1. P63/mmc InSe(0001) on Fm-3m SrF2(111): r2SCAN+rVV10 ideal work of separation (W_sep) 0.307 J m⁻², closest atomic contact across the interface 3.42 Å, interface dipole barrier -0.150 eV